First-principles data

LaIrAuGe2 (space group P4/nmm) was studied in DFT-r2SCAN, where its NN Ir–Ge separation equals 2.40 Å, its NN Au–Ge separation equals 2.67 Å and its NN La–Ge separation equals 3.30 Å. Within MACE-MPA-0 (machine-learned potential), Cl2LiO4Sb3 (space group Amm2) (under biaxial strain of +3% in the (100) plane) is found to have a lowest optical phonon frequency at Γ (imaginary shown as negative) of 12.16 1/cm.